- La3Ge4 (Cmcm): DFT (r2SCAN) ratio of absorption cross-section to particle volume for a small sphere suspended in water at wavelengths of 400 to 700 nm 13 μm²/μm³, ratio of absorption cross-section to particle volume for a small sphere suspended in water at wavelengths of 700 to 1350 nm 3.9 μm²/μm³
- SrLaCu4 (Pmmm): DFT (r2SCAN) ratio of absorption cross-section to particle volume for a small sphere suspended in water at wavelengths of 400 to 700 nm 25 μm²/μm³, ratio of absorption cross-section to particle volume for a small sphere suspended in water at wavelengths of 700 to 1350 nm 5.4 μm²/μm³
- Zr12ZnAl3 (P4/mmm): DFT (r2SCAN) ratio of absorption cross-section to particle volume for a small sphere suspended in water at wavelengths of 400 to 700 nm 14 μm²/μm³, ratio of absorption cross-section to particle volume for a small sphere suspended in water at wavelengths of 700 to 1350 nm 4.0 μm²/μm³
- CaRhIn (Pnma): DFT (r2SCAN) ratio of absorption cross-section to particle volume for a small sphere suspended in water at wavelengths of 400 to 700 nm 21 μm²/μm³, ratio of absorption cross-section to particle volume for a small sphere suspended in water at wavelengths of 700 to 1350 nm 5.6 μm²/μm³
- SrRh2Ga3 (P6/mmm): DFT (r2SCAN) ratio of absorption cross-section to particle volume for a small sphere suspended in water at wavelengths of 400 to 700 nm 20 μm²/μm³, ratio of absorption cross-section to particle volume for a small sphere suspended in water at wavelengths of 700 to 1350 nm 9.1 μm²/μm³
- Fe7Ir (Im-3m): DFT (r2SCAN) ratio of absorption cross-section to particle volume for a small sphere suspended in water at wavelengths of 400 to 700 nm 14 μm²/μm³, ratio of absorption cross-section to particle volume for a small sphere suspended in water at wavelengths of 700 to 1350 nm 5.1 μm²/μm³
- LaIr2Sn2 (P2_1/m): DFT (r2SCAN) ratio of absorption cross-section to particle volume for a small sphere suspended in water at wavelengths of 400 to 700 nm 19 μm²/μm³, ratio of absorption cross-section to particle volume for a small sphere suspended in water at wavelengths of 700 to 1350 nm 5.6 μm²/μm³
- TiAlSb (I4/mmm): DFT (r2SCAN) ratio of absorption cross-section to particle volume for a small sphere suspended in water at wavelengths of 400 to 700 nm 12 μm²/μm³, ratio of absorption cross-section to particle volume for a small sphere suspended in water at wavelengths of 700 to 1350 nm 5.1 μm²/μm³
- ZrGaAl (Pnma): DFT (r2SCAN) ratio of absorption cross-section to particle volume for a small sphere suspended in water at wavelengths of 400 to 700 nm 11 μm²/μm³, ratio of absorption cross-section to particle volume for a small sphere suspended in water at wavelengths of 700 to 1350 nm 4.3 μm²/μm³
- Nb5Ru4Si4 (I4/m): DFT (r2SCAN) ratio of absorption cross-section to particle volume for a small sphere suspended in water at wavelengths of 400 to 700 nm 11 μm²/μm³, ratio of absorption cross-section to particle volume for a small sphere suspended in water at wavelengths of 700 to 1350 nm 3.7 μm²/μm³
- PdCu5Zn4 (C2/m): DFT (r2SCAN) ratio of absorption cross-section to particle volume for a small sphere suspended in water at wavelengths of 400 to 700 nm 25 μm²/μm³, ratio of absorption cross-section to particle volume for a small sphere suspended in water at wavelengths of 700 to 1350 nm 1.4 μm²/μm³
- Ta5Mo4Co (P4/mmm): DFT (r2SCAN) ratio of absorption cross-section to particle volume for a small sphere suspended in water at wavelengths of 400 to 700 nm 12 μm²/μm³, ratio of absorption cross-section to particle volume for a small sphere suspended in water at wavelengths of 700 to 1350 nm 4.5 μm²/μm³
- Sr2AuGa4Ge3 (P-4m2): DFT (r2SCAN) ratio of absorption cross-section to particle volume for a small sphere suspended in water at wavelengths of 400 to 700 nm 13 μm²/μm³, ratio of absorption cross-section to particle volume for a small sphere suspended in water at wavelengths of 700 to 1350 nm 4.3 μm²/μm³
- ScNbCu (P4/nmm): DFT (r2SCAN) ratio of absorption cross-section to particle volume for a small sphere suspended in water at wavelengths of 400 to 700 nm 13 μm²/μm³, ratio of absorption cross-section to particle volume for a small sphere suspended in water at wavelengths of 700 to 1350 nm 5.6 μm²/μm³
- Ho3Os (Pnma): DFT (r2SCAN) ratio of absorption cross-section to particle volume for a small sphere suspended in water at wavelengths of 400 to 700 nm 14 μm²/μm³, ratio of absorption cross-section to particle volume for a small sphere suspended in water at wavelengths of 700 to 1350 nm 5.8 μm²/μm³
- MgHf (R-3m): DFT (r2SCAN) ratio of absorption cross-section to particle volume for a small sphere suspended in water at wavelengths of 400 to 700 nm 14 μm²/μm³, ratio of absorption cross-section to particle volume for a small sphere suspended in water at wavelengths of 700 to 1350 nm 4.7 μm²/μm³
- Nb4V2Mo3 (P-3m1): DFT (r2SCAN) ratio of absorption cross-section to particle volume for a small sphere suspended in water at wavelengths of 400 to 700 nm 11 μm²/μm³, ratio of absorption cross-section to particle volume for a small sphere suspended in water at wavelengths of 700 to 1350 nm 4.2 μm²/μm³
- ZrTaMo (Imma): DFT (r2SCAN) ratio of absorption cross-section to particle volume for a small sphere suspended in water at wavelengths of 400 to 700 nm 10 μm²/μm³, ratio of absorption cross-section to particle volume for a small sphere suspended in water at wavelengths of 700 to 1350 nm 3.8 μm²/μm³
- Ni5CuZn3 (P-62m): DFT (r2SCAN) ratio of absorption cross-section to particle volume for a small sphere suspended in water at wavelengths of 400 to 700 nm 22 μm²/μm³, ratio of absorption cross-section to particle volume for a small sphere suspended in water at wavelengths of 700 to 1350 nm 4.7 μm²/μm³
- LaRuAsN (P4/nmm): DFT (r2SCAN) ratio of absorption cross-section to particle volume for a small sphere suspended in water at wavelengths of 400 to 700 nm 9.1 μm²/μm³, ratio of absorption cross-section to particle volume for a small sphere suspended in water at wavelengths of 700 to 1350 nm 3.1 μm²/μm³
- TaMoMn4 (F-43m): DFT (r2SCAN) ratio of absorption cross-section to particle volume for a small sphere suspended in water at wavelengths of 400 to 700 nm 9.9 μm²/μm³, ratio of absorption cross-section to particle volume for a small sphere suspended in water at wavelengths of 700 to 1350 nm 3.4 μm²/μm³
- Sc4MgCu2Ag (R-3m): DFT (r2SCAN) ratio of absorption cross-section to particle volume for a small sphere suspended in water at wavelengths of 400 to 700 nm 23 μm²/μm³, ratio of absorption cross-section to particle volume for a small sphere suspended in water at wavelengths of 700 to 1350 nm 9.5 μm²/μm³
- CaLaIrPd (F-43m): DFT (r2SCAN) ratio of absorption cross-section to particle volume for a small sphere suspended in water at wavelengths of 400 to 700 nm 20 μm²/μm³, ratio of absorption cross-section to particle volume for a small sphere suspended in water at wavelengths of 700 to 1350 nm 4.7 μm²/μm³
- ordered Ga0.6Al0.4 (Fdd2): DFT (r2SCAN) ratio of absorption cross-section to particle volume for a small sphere suspended in water at wavelengths of 400 to 700 nm 2.9 μm²/μm³, ratio of absorption cross-section to particle volume for a small sphere suspended in water at wavelengths of 700 to 1350 nm 0.81 μm²/μm³
- MnFeSi4 (P4/mmm): DFT (r2SCAN) ratio of absorption cross-section to particle volume for a small sphere suspended in water at wavelengths of 400 to 700 nm 7.7 μm²/μm³, ratio of absorption cross-section to particle volume for a small sphere suspended in water at wavelengths of 700 to 1350 nm 4.2 μm²/μm³
- Au4SnSb (C2/m): DFT (r2SCAN) ratio of absorption cross-section to particle volume for a small sphere suspended in water at wavelengths of 400 to 700 nm 11 μm²/μm³, ratio of absorption cross-section to particle volume for a small sphere suspended in water at wavelengths of 700 to 1350 nm 2.0 μm²/μm³
- WAlSi (Fdd2): DFT (r2SCAN) ratio of absorption cross-section to particle volume for a small sphere suspended in water at wavelengths of 400 to 700 nm 8.1 μm²/μm³, ratio of absorption cross-section to particle volume for a small sphere suspended in water at wavelengths of 700 to 1350 nm 2.5 μm²/μm³
- MgAgSn2 (P4/mmm): DFT (r2SCAN) ratio of absorption cross-section to particle volume for a small sphere suspended in water at wavelengths of 400 to 700 nm 9.8 μm²/μm³, ratio of absorption cross-section to particle volume for a small sphere suspended in water at wavelengths of 700 to 1350 nm 2.9 μm²/μm³
- ScCoIn (Cmcm): DFT (r2SCAN) ratio of absorption cross-section to particle volume for a small sphere suspended in water at wavelengths of 400 to 700 nm 13 μm²/μm³, ratio of absorption cross-section to particle volume for a small sphere suspended in water at wavelengths of 700 to 1350 nm 7.1 μm²/μm³
- SrNiSi2 (R-3m): DFT (r2SCAN) ratio of absorption cross-section to particle volume for a small sphere suspended in water at wavelengths of 400 to 700 nm 17 μm²/μm³, ratio of absorption cross-section to particle volume for a small sphere suspended in water at wavelengths of 700 to 1350 nm 11 μm²/μm³
- TaW4Ir5 (P4/mmm): DFT (r2SCAN) ratio of absorption cross-section to particle volume for a small sphere suspended in water at wavelengths of 400 to 700 nm 8.6 μm²/μm³, ratio of absorption cross-section to particle volume for a small sphere suspended in water at wavelengths of 700 to 1350 nm 5.4 μm²/μm³
- MgZrPd2Bi2 (I-42d): DFT (r2SCAN) ratio of absorption cross-section to particle volume for a small sphere suspended in water at wavelengths of 400 to 700 nm 9.5 μm²/μm³, ratio of absorption cross-section to particle volume for a small sphere suspended in water at wavelengths of 700 to 1350 nm 2.6 μm²/μm³